1. RuIrGa2 in Fm-3m: DFT (LDA) electronic DOS in a window of about ±0.2 eV centered on the Fermi energy 0.335 states/eV per atom, average Fermi velocity 7.193 10⁵ m/s
2. Ba2Ni2In in R-3m, 1 GPa: DFT (r2SCAN) lowest zone-centre optic mode frequency (negative when imaginary) 31.59 cm^-1
3. Sr2NiCuSb2 in P-6m2: r2SCAN+rVV10 electronic DOS in a window of about ±0.2 eV centered on the Fermi energy 0.532 states/eV per atom
4. ordered Ba0.5Sr0.5CuSeF in P4mm: DFT (r2SCAN) Fröhlich coupling constant α for electrons 1.35, electron-polaron binding energy Eb 39 meV, polaron effective mass m*p (electron) 0.39 m₀, dimensionless Fröhlich hole–phonon coupling constant 3.14, polaronic binding energy of a hole 97 meV
5. crystalline Zr3WN4/a-Al2O3 stack, with 7 interfacial O atoms per nm²: r2SCAN with HSE06 band edges (remark: a learned potential made the glass; doubtful) ΦBp 3.369 eV
6. LaCu2Au4 in R-3m: DFT (r2SCAN) atomic volume 19.3 A^3/atom
7. Sr3Zn2In in Cmmm: DFT (r2SCAN) plasma frequency 4.49 eV, vF,rms 6.01 ×10⁵ m/s, resistivity–mean free path product (ρλ) 16.0 ×10⁻¹⁶ Ω m², plasma frequency along the direction where it is lowest 4.22 eV, maximum plasma frequency 4.89 eV, resistivity × MFP along the best axis 13.7 ×10⁻¹⁶ Ω m²
8. orthorhombic nickel monosilicide, As–vacancy pair moving on the Si sublattice: DFT (r2SCAN) migration barrier Em in the [0 1 0] direction 1.51 eV, energy of the highest saddle point for an impurity jump 1.15 eV, activation barrier for 3D migration (upper bound) 1.89 eV
9. NbCrGe in P-62m, isolated Ga solute atom: DFT (r2SCAN) (remark: it replaces Ge; with a chemical potential of -0.04 eV for the replaced atom) enthalpy of solution from the pure element 0.34 eV
10. Na2ZnGeO4 in P2/m: DFT (r2SCAN) G-modulus 72 GPa, elastic modulus (E) 182 GPa
11. amorphous In56Sn24Zn20 oxide: r2SCAN+rVV10 (remark: a learned potential made the glass; this method failed its lab check; its conductivities tend to be low) diffuson thermal conductivity (Allen-Feldman) at 300 K 0.810 W m-1 K-1, thermal diffusivity at 300 K 0.320 mm²/s
12. Sr4Mn2NCl9 in P-421m: r2SCAN+U+rVV10 magnetic moment 0.00 μ_B/atom
13. V3SiS6 in P63/mcm: r2SCAN shifted to the HSE06 gap theoretical absorption onset relative to the band gap 0.08 eV, direct absorption onset at α = 10 μm⁻¹ 0.95 eV, α at 589 nm (direct transitions only) 34 per μm, photovoltaic efficiency limit of a 0.5 μm film from direct optical transitions 25.3 %
14. MgCN2 in R-3m, -2% uniaxial strain along [11-20]: DFT (LDA) elastic strain energy 1.263 meV atom⁻¹, axial stress under uniaxial loading (tensile positive) -2.716 GPa
15. Sr8Fe2Ru2O13 in C2/m: r2SCAN+U phonon free energy at 50 K 51 meV atom⁻¹, phonon free energy at 100 K 49 meV atom⁻¹, phonon free energy at 200 K 36 meV atom⁻¹, phonon free energy at 298 K 15 meV atom⁻¹, phonon free energy at 600 K -89 meV atom⁻¹, phonon free energy at 1000 K -284 meV atom⁻¹
16. YbPd2Si in Pnma: DFT (r2SCAN) optical absorption per unit volume of a small spherical particle in water between 400 and 700 nm 18 μm²/μm³, optical absorption per unit volume of a small spherical particle in water between 700 and 1350 nm 6.2 μm²/μm³
17. ordered Cd0.5Zn0.5Te in Cm, Te-on-Zn antisite (TeZn), Wyckoff position 2a (0.75, 0, 0.42): r2SCAN+rVV10 with HSE06 band edges (2−/−) charge transition level above the VBM 1.18 eV, (2−/−) charge transition level below the CBM 0.66 eV
18. Rb2ScSi4O10F in I4/m, holes: r2SCAN+SOC (PF/τ)_max (300 K) 8.9 ×10¹⁰ W/(m K² s), (PF/τ)_max (600 K) 10 ×10¹⁰ W/(m K² s), (PF/τ)_max (900 K) 9.8 ×10¹⁰ W/(m K² s)
19. Mn2FeCo2IrAl2 in P-4m2, Mössbauer signal from 193Ir nuclei: DFT (r2SCAN) isomer shift at Ir nuclei with respect to a metallic Ir absorber 0.42 mm/s
20. Sb2Te3(0001) covered by Bi2Te2S(0001): r2SCAN+rVV10 work of separation 0.315 J m⁻², shortest film–substrate distance 3.92 Å, potential step due to the interface dipole 0.0171 eV
21. Ca4SbNSe in Cmcm: r2SCAN+rVV10 ΔE_hull 83 meV atom⁻¹, atomisation energy per atom 4.27 eV atom⁻¹, density 3.64 g/cm3, ΔHf (incl. SOC) -1.535 eV atom⁻¹
22. Y3Pd/a-Al2O3 stack: r2SCAN with HSE06 band edges (remark: a learned potential made the glass; doubtful) ΦBp 4.92 eV
23. P2Cl4 in P21/c: DD-RSH-CAM theoretical energy gap 4.05 eV
24. ordered MnAs0.25P0.75 in Pmm2: DFT (r2SCAN) distance between the nearest manganese and phosphorus atoms 2.41 Å, distance between the nearest manganese and arsenic atoms 2.52 Å